According to r2SCAN, Nb5Cr4Fe (space group P4/mmm) has an average volume per atom of 14.8 A^3/atom.
According to HSE06+SOC, the neutral H interstitial in RbScHgBr6 (rubidium scandium mercury bromide) (space group #149) (27-atom cell) (remark: doubtful: the cells may be in different spin or electronic states, so their differences needn't come from the stated change) has a theoretical maximum gap around the Fermi energy of 1.857 eV.
According to HSE06, Rb2Yb2SbAs (space group #99) has a theoretical direct gap Eg^dir of 1.65 eV, a theoretical band-gap energy (incl. SOC) of 1.09 eV and a theoretical smallest direct gap including spin–orbit coupling (SOC) of 1.14 eV.
At the r2SCAN level, Rh3Al5 intermetallic (space group #65) shows a formation energy from the elements of -0.84 eV per atom.
According to r²SCAN+rVV10, PrSbTe (space group P4/nmm) has a ρ of 7.14 g/cc, an E_compound − E_competing phases of -109 meV/atom and a DOS at the Fermi level of 0.19 per eV per atom.
According to r2SCAN, a (010)-oriented surface of KNa2GaO3 (potassium sodium gallium oxide) (space group #62) has a surface energy γ of 0.81 J/m2.
According to r2SCAN, the vacancy–vacancy complex (V_B–V_N) in cubic BN (remark: v_B(-3) may not be converged; v_N can rearrange into a lower defect) has an Eb (V_B′′′ + V_N^• ⇌ (V_B–V_N)′′, energy released on pairing) of 3.95 eV.
At the r²SCAN+SOC level, electrons in RbH5P2O8 (space group C2/c) shows a maximum PF/τ at 300 K of 3.0 ×10¹⁰ W/(m K² s), a maximum PF/τ at 600 K of 8.4 ×10¹⁰ W/(m K² s) and a maximum PF/τ at 900 K of 15 ×10¹⁰ W/(m K² s).